DFT results

formula	symmetry	functional	result
Rb2TiCl4Br2	I4/mmm	PET-MAD-S 1.6+D3(BJ) (machine-learned potential)	unit-cell volume (18 atoms) 511.4 Å³
Ag2BiGaS4	I-4	LDA	unit cell volume 371.3 Å³; number of atoms in the cell 16